Calculated properties

According to r²SCAN, Rb$_{2}$HgAcF$_{8}$ in P$\bar{1}$ has a unit cell volume (12 atoms) of 223.7 Å³.

At the GGA-PBEsol level, CoZnAl$_{2}$ in Cmcm shows a unit cell volume of 214.9 Å³ and a number of atoms in the cell of 16.

According to PET-OMat-S (machine-learned potential), TiNi$_{6}$Ge in P4/mmm has a unit cell volume (Z = 1) of 92.10 Å³ and a volume per atom of 11.51 Å³.

At the r²SCAN level, InGa$_{6}$As$_{7}$ in R3m shows a volume of the conventional unit cell (hexagonal axes, Z = 3) of 989.1 Å³.